Computed values

| Compound | Space group | Case | Theory | Band gap of the HSE06 run from which G0W0 starts [eV] |
|---|---|---|---|---|
| monoclinic SrGe2VO6 | C2/c, #15 | start: HSE06 | DFT (HSE06) | 1.69 |